Simulation summary

Hf2MoWSi8 in C222 by GGA-PBE => volume of the unit cell 358.5 Å³, number of formula units Z 2
hexagonal strontium palladium arsenide (SrPdAs) in P63/mmc, No. 194 by r²SCAN => unit-cell volume (6 atoms) 142.8 Å³
tetragonal RuGa2 intermetallic in P4/mmm, No. 123 by r²SCAN+SOC => conventional cell volume (3 atoms) 50.15 Å³
Fe5Ge2B in I4/mcm by r²SCAN => unit cell volume (32 atoms) 363.2 Å³